First-principles data

KCu4Se3 (space group P4/mmm) was studied in phonons alone in PBEsol, at 300 K, where its electron mean free path at 300 K equals 4.7 nm.